[LDA] PdSBr [C2/m]: theoretical energy gap = 0.50 eV